smithite (AgAsS2) (C2/c) was studied in HSE06, where its hole Fermi surface complexity factor (HSE06) equals 1.2, its smallest principal hole effective mass (HSE06) equals 1.08 mₑ, its HSE06 hole effective mass along the heaviest direction equals 3.07 mₑ, its minimum vertical separation between the two highest valence bands near the VBM (HSE06) equals 0.00 eV, its assured hole complexity factor calculated with the HSE06 hybrid functional equals 1.2 and its assured hole density-of-states effective mass (HSE06) equals 2.09 mₑ.